Simulation summary

Compound; Space group; Method; r2SCAN+U BTE phonon MFP at 50% thermal conductivity accumulation at 300 K [nm]; Four-phonon scattering fraction for heat-carrying modes at 300 K from the Boltzmann transport equation with r2SCAN+U [%]
Mo2WO6; P42/mnm, no. 136; r²SCAN+U; 119.0; 3.0
Ca3MgFe2C6O18; P-1, no. 2; r²SCAN+U; 14.5; 13.2